DFT results

## Sr2MnGaTe5 (Cmc21, no. 36)
r²SCAN+rVV10 results
energy above the convex hull: 70 meV per atom
cohesive energy: 3.63 eV atom⁻¹
N(EF): 0.16 per eV per atom
bare Sommerfeld coefficient: 3.33 mJ/(mol K²)
mass density: 5.43 g/cc
energy of formation including the spin-orbit interaction: -1.077 eV atom⁻¹

## Y5NbN6 (C2/m, no. 12)
DFT (r2SCAN) results
energy above the convex hull: 45 meV per atom
cohesive energy: 6.46 eV atom⁻¹
N(EF): 0.23 per eV per atom
bare Sommerfeld coefficient: 6.6 mJ/(mol K²)
mass density: 6.28 g/cc

## La2MgAg3Sn4 (P-4m2, no. 115)
DFT (r2SCAN) results
energy above the convex hull: 21 meV per atom
cohesive energy: 3.62 eV atom⁻¹
N(EF): 0.32 per eV per atom
bare Sommerfeld coefficient: 7.5 mJ/(mol K²)
mass density: 7.30 g/cc
energy of formation including the spin-orbit interaction: -0.495 eV atom⁻¹

## YPt2GeSi (P4/nmm, no. 129)
DFT (r2SCAN) results
energy above the convex hull: 11 meV per atom
cohesive energy: 5.85 eV atom⁻¹
N(EF): 0.48 per eV per atom
bare Sommerfeld coefficient: 5.65 mJ/(mol K²)
mass density: 10.83 g/cc
energy of formation including the spin-orbit interaction: -1.034 eV atom⁻¹

## La2Au3Al4Sb (P-4m2, no. 115)
DFT (r2SCAN) results
energy above the convex hull: 115 meV per atom
cohesive energy: 4.26 eV atom⁻¹
N(EF): 0.37 per eV per atom
bare Sommerfeld coefficient: 8.7 mJ/(mol K²)
mass density: 8.47 g/cc
energy of formation including the spin-orbit interaction: -0.779 eV atom⁻¹

## Sr2Pd4Al5 (Pnma, no. 62)
DFT (r2SCAN) results
energy above the convex hull: 0.0 meV per atom
cohesive energy: 4.22 eV atom⁻¹
N(EF): 0.33 per eV per atom
bare Sommerfeld coefficient: 8.7 mJ/(mol K²)
mass density: 5.63 g/cc

## Y2Ir4GaGe3 (P-4m2, no. 115)
DFT (r2SCAN) results
energy above the convex hull: 29 meV per atom
cohesive energy: 5.97 eV atom⁻¹
N(EF): 0.56 per eV per atom
bare Sommerfeld coefficient: 13.2 mJ/(mol K²)
mass density: 11.57 g/cc
energy of formation including the spin-orbit interaction: -0.835 eV atom⁻¹

## RbNiUS4 (P21/m)
DFT (r2SCAN) results
energy above the convex hull: 89 meV per atom
cohesive energy: 4.48 eV atom⁻¹
N(EF): 0.23 per eV per atom
bare Sommerfeld coefficient: 3.71 mJ/(mol K²)
mass density: 5.06 g/cc
energy of formation including the spin-orbit interaction: -1.244 eV atom⁻¹

## La2Mg4IrAg (Amm2)
DFT (r2SCAN) results
energy above the convex hull: 9 meV per atom
cohesive energy: 3.45 eV atom⁻¹
N(EF): 0.50 per eV per atom
bare Sommerfeld coefficient: 9.44 mJ/(mol K²)
mass density: 5.83 g/cc
energy of formation including the spin-orbit interaction: -0.358 eV atom⁻¹

## La2YAl2 (P4/mbm, no. 127)
DFT (r2SCAN) results
energy above the convex hull: 61 meV per atom
cohesive energy: 4.16 eV atom⁻¹
N(EF): 1.05 per eV per atom
bare Sommerfeld coefficient: 12.40 mJ/(mol K²)
mass density: 4.59 g/cc

## EuPb2P2 (R-3m, no. 166)
r²SCAN+rVV10 results
energy above the convex hull: 0.0 meV per atom
cohesive energy: 3.80 eV atom⁻¹
N(EF): 0.08 per eV per atom
bare Sommerfeld coefficient: 1.00 mJ/(mol K²)
mass density: 7.60 g/cc
energy of formation including the spin-orbit interaction: -0.622 eV atom⁻¹

## CaRhIrAs2 (I-4m2, no. 119)
DFT (r2SCAN) results
energy above the convex hull: 73 meV per atom
cohesive energy: 4.82 eV atom⁻¹
N(EF): 0.38 per eV per atom
bare Sommerfeld coefficient: 4.45 mJ/(mol K²)
mass density: 8.57 g/cc
energy of formation including the spin-orbit interaction: -0.731 eV atom⁻¹

## Ba2Au7Zn12 (P-6)
DFT (r2SCAN) results
energy above the convex hull: 44 meV per atom
cohesive energy: 2.54 eV atom⁻¹
N(EF): 0.27 per eV per atom
bare Sommerfeld coefficient: 13.2 mJ/(mol K²)
mass density: 10.37 g/cc
energy of formation including the spin-orbit interaction: -0.377 eV atom⁻¹

## Sc8C4O (R-3m, no. 166)
DFT (r2SCAN) results
energy above the convex hull: 24 meV per atom
cohesive energy: 6.08 eV atom⁻¹
N(EF): 0.30 per eV per atom
bare Sommerfeld coefficient: 9.2 mJ/(mol K²)
mass density: 3.45 g/cc

## TiMnRh6 (P4/mmm, no. 123)
DFT (r2SCAN) results
energy above the convex hull: 4 meV per atom
cohesive energy: 5.52 eV atom⁻¹
N(EF): 0.86 per eV per atom
bare Sommerfeld coefficient: 16.16 mJ/(mol K²)
mass density: 10.78 g/cc

## BaNiRhCu (R3m)
DFT (r2SCAN) results
energy above the convex hull: 13 meV per atom
cohesive energy: 4.11 eV atom⁻¹
N(EF): 0.44 per eV per atom
bare Sommerfeld coefficient: 4.16 mJ/(mol K²)
mass density: 7.19 g/cc

## BaLaAu2Sn2 (P-3m1, no. 164)
DFT (r2SCAN) results
energy above the convex hull: 15 meV per atom
cohesive energy: 4.09 eV atom⁻¹
N(EF): 0.44 per eV per atom
bare Sommerfeld coefficient: 6.24 mJ/(mol K²)
mass density: 8.64 g/cc
energy of formation including the spin-orbit interaction: -0.877 eV atom⁻¹

## Nb6Mo3Ru (P21/m, no. 11)
DFT (r2SCAN) results
energy above the convex hull: 7 meV per atom
cohesive energy: 6.35 eV atom⁻¹
N(EF): 0.58 per eV per atom
bare Sommerfeld coefficient: 13.7 mJ/(mol K²)
mass density: 9.39 g/cc

## Cs2RbOs3O12 (R-3m, no. 166)
DFT (r2SCAN) results
energy above the convex hull: 30 meV per atom
cohesive energy: 4.73 eV atom⁻¹
N(EF): 0.12 per eV per atom
bare Sommerfeld coefficient: 5.0 mJ/(mol K²)
mass density: 6.38 g/cc
energy of formation including the spin-orbit interaction: -1.367 eV atom⁻¹

## CuAl (P212121, no. 19)
DFT (r2SCAN) results
energy above the convex hull: 95 meV per atom
cohesive energy: 3.89 eV atom⁻¹
N(EF): 0.25 per eV per atom
bare Sommerfeld coefficient: 1.16 mJ/(mol K²)
mass density: 5.64 g/cc
experimental value: CuAl (η, C2/m): density 5.31 g/cm³

## La2MgNi4Sb3 (P-4m2)
DFT (r2SCAN) results
energy above the convex hull: 45 meV per atom
cohesive energy: 4.28 eV atom⁻¹
N(EF): 0.56 per eV per atom
bare Sommerfeld coefficient: 13.2 mJ/(mol K²)
mass density: 7.56 g/cc
energy of formation including the spin-orbit interaction: -0.699 eV atom⁻¹

## Nb2Mo8Ga (C2/m, no. 12)
DFT (r2SCAN) results
energy above the convex hull: 96 meV per atom
cohesive energy: 5.56 eV atom⁻¹
N(EF): 0.64 per eV per atom
bare Sommerfeld coefficient: 16.7 mJ/(mol K²)
mass density: 9.69 g/cc

## YMgAl (P63/mmc, no. 194)
DFT (r2SCAN) results
energy above the convex hull: 45 meV per atom
cohesive energy: 3.46 eV atom⁻¹
N(EF): 0.26 per eV per atom
bare Sommerfeld coefficient: 1.80 mJ/(mol K²)
mass density: 3.38 g/cc

## Hf3Co2Ni3 (P-62m, no. 189)
DFT (r2SCAN) results
energy above the convex hull: 175 meV per atom
cohesive energy: 5.59 eV atom⁻¹
N(EF): 0.63 per eV per atom
bare Sommerfeld coefficient: 11.92 mJ/(mol K²)
mass density: 11.95 g/cc
energy of formation including the spin-orbit interaction: -0.290 eV atom⁻¹

## PdRhO4 (Fdd2, no. 43)
DFT (r2SCAN) results
energy above the convex hull: 10 meV per atom
cohesive energy: 4.18 eV atom⁻¹
N(EF): 0.19 per eV per atom
bare Sommerfeld coefficient: 2.70 mJ/(mol K²)
mass density: 7.27 g/cc

## Sr2InSnO6 (P21/c, no. 14)
DFT (r2SCAN) results
energy above the convex hull: 104 meV per atom
cohesive energy: 4.87 eV atom⁻¹
N(EF): 0.67 per eV per atom
bare Sommerfeld coefficient: 15.7 mJ/(mol K²)
mass density: 6.08 g/cc
energy of formation including the spin-orbit interaction: -2.234 eV atom⁻¹

## LaPtCuSn2 (P21/m)
DFT (r2SCAN) results
energy above the convex hull: 1 meV per atom
cohesive energy: 4.77 eV atom⁻¹
N(EF): 0.42 per eV per atom
bare Sommerfeld coefficient: 4.90 mJ/(mol K²)
mass density: 9.52 g/cc
energy of formation including the spin-orbit interaction: -0.758 eV atom⁻¹

## Pr2MgGe2 (P4/mbm)
DFT (r2SCAN) results
energy above the convex hull: 0.0 meV per atom
N(EF): 0.35 per eV per atom
bare Sommerfeld coefficient: 4.10 mJ/(mol K²)
mass density: 5.98 g/cc

## Co6RhPt (P4/mmm, no. 123)
DFT (r2SCAN) results
energy above the convex hull: 25 meV per atom
cohesive energy: 4.98 eV atom⁻¹
N(EF): 0.65 per eV per atom
bare Sommerfeld coefficient: 12.16 mJ/(mol K²)
mass density: 11.21 g/cc
energy of formation including the spin-orbit interaction: -0.039 eV atom⁻¹

## Tb2Fe12P7 (Pm, no. 6)
DFT (r2SCAN) results
energy above the convex hull: 35 meV per atom
N(EF): 0.47 per eV per atom
bare Sommerfeld coefficient: 23.1 mJ/(mol K²)
mass density: 7.41 g/cc
total magnetic moment without the 4f contribution: 4.16 μB per formula unit

## AgMn7O12 (Im-3, no. 204)
r²SCAN+U results
energy above the convex hull: 33 meV per atom
N(EF): 0.19 per eV per atom
bare Sommerfeld coefficient: 9.2 mJ/(mol K²)
mass density: 5.73 g/cc

## MgRh2Al3 (Cmcm, no. 63)
DFT (r2SCAN) results
energy above the convex hull: 109 meV per atom
cohesive energy: 4.61 eV atom⁻¹
N(EF): 0.28 per eV per atom
bare Sommerfeld coefficient: 3.90 mJ/(mol K²)
mass density: 4.96 g/cc